First-principles data

Mn6Nb5Ti (space group Immm) | DFT (r2SCAN) | real part of the relative permittivity at 633 nm 21 | imaginary part of the dielectric constant at a wavelength of 633 nm 46